Simulation summary

r²SCAN predicts that TiTaN2 in No. 123 has an average QTAIM charge of Ti of 1.73 e, an average QTAIM charge of Ta of 2.09 e and an average QTAIM charge of N of -1.91 e. r²SCAN predicts that MgGa2Al3 in No. 12 has an average QTAIM charge of Mg of 1.53 e, an average QTAIM charge of Ga of -1.16 e and an average QTAIM charge of Al of 0.26 e. r²SCAN predicts that Sc4Pd5Au in No. 12 has an average QTAIM charge of Sc of 1.63 e, an average QTAIM charge of Pd of -1.08 e and an average QTAIM charge of Au of -1.11 e. r2SCAN+U predicts that BiCr2TaO8 in No. 65 has an average QTAIM charge of Bi of 2.60 e, an average QTAIM charge of Cr of 1.95 e, an average QTAIM charge of Ta of 3.06 e and an average QTAIM charge of O of -1.19 e. r2SCAN+rVV10 predicts that C24H28B2N16O2Sr in No. 2 has an average QTAIM charge of Sr of 1.68 e, an average QTAIM charge of B of 2.32 e, an average QTAIM charge of C of 0.60 e, an average QTAIM charge of O of -1.33 e, an average QTAIM charge of N of -1.44 e and an average QTAIM charge of H of 0.17 e. r²SCAN predicts that YbPdF4 in No. 140 has an average QTAIM charge of Yb of 2.24 e, an average QTAIM charge of Pd of 0.88 e and an average QTAIM charge of F of -0.78 e. r²SCAN predicts that Co3Pd4 in No. 12 has an average QTAIM charge of Co of 0.43 e and an average QTAIM charge of Pd of -0.32 e. r2SCAN+U gives Mn2InO5 in No. 63 an average QTAIM charge of Mn of 1.92 e, an average QTAIM charge of In of 2.00 e and an average QTAIM charge of O of -1.17 e. r2SCAN+rVV10 gives Ga3ThBr7 in No. 8 an average QTAIM charge of Ga of 0.69 e, an average QTAIM charge of Th of 2.44 e and an average QTAIM charge of Br of -0.65 e. r²SCAN gives HfZr2Ni2Pd2As4 in Pm an average QTAIM charge of Hf of 1.69 e, an average QTAIM charge of Zr of 1.67 e, an average QTAIM charge of Ni of -0.22 e, an average QTAIM charge of Pd of -0.48 e and an average QTAIM charge of As of -0.91 e. r²SCAN predicts that Sr2UO5 in No. 14 has an average QTAIM charge of Sr of 1.63 e, an average QTAIM charge of U of 2.95 e and an average QTAIM charge of O of -1.24 e. r²SCAN gives ordered ZrAs0.2P0.8 in No. 71 an average QTAIM charge of Zr of 1.74 e, an average QTAIM charge of As of -1.60 e and an average QTAIM charge of P of -1.77 e. r2SCAN+rVV10 gives K2YbCdAs2 in No. 115 an average QTAIM charge of K of 0.75 e, an average QTAIM charge of Yb of 1.34 e, an average QTAIM charge of Cd of 0.18 e and an average QTAIM charge of As of -1.51 e. r²SCAN gives VCoP2 in Pmc21 an average QTAIM charge of V of 1.16 e, an average QTAIM charge of Co of 0.22 e and an average QTAIM charge of P of -0.69 e. r²SCAN gives LaMg3In4 in No. 123 an average QTAIM charge of La of 1.13 e, an average QTAIM charge of Mg of 1.31 e and an average QTAIM charge of In of -1.27 e. r2SCAN+U gives Na5CoO4 in No. 61 an average QTAIM charge of Na of 0.85 e, an average QTAIM charge of Co of 1.45 e and an average QTAIM charge of O of -1.43 e.